Q: What does r²SCAN give for AlAcH6 [R-3m]?
A: The me* (∥ ab) is 0.24 m₀ and the effective mass of electrons along the crystallographic c axis is 1.1 m₀.

Task: estimate the PBEsol result for Sn4SrSe5 [Immm].
Answer: frequency of the lowest Γ-point optical mode (negative values denote imaginary frequencies) 23.40 cm-1

Q: What does PET-MAD-S 1.6 (machine-learned potential) give for Y3RuGa3Ge2 [P-62m] (remark: without LO-TO splitting)?
A: The maximum zone-center phonon frequency (no LO-TO splitting) is 216 cm-1.

Q: What does PET-MAD-S 1.6 (machine-learned potential) give for Sn3MgC [Pm-3m] (remark: without LO-TO splitting)?
A: The maximum zone-center phonon frequency (no LO-TO splitting) is 248 cm-1.